Computed values

Q: What does optB88-vdW give for FeY$_{3}$Sb (Pm$\bar{3}$m)?
A: The unit-cell volume is 131.0 Å³ and the number of atoms in the cell is 5.

Task: estimate the PBEsol result for GaN (P-6m2).
Answer: unit-cell volume 19.92 Å³ and number of formula units Z 1